compound & space group & method & remark & unit-cell volume [Å³] & number of formula units Z \\
\hline
PdCl$_4$ & No. 109 & MS-B86bl & doubtful: it relaxed to a cell whose proportions differ from the given one's by over 8% & 511.1 & 4 \\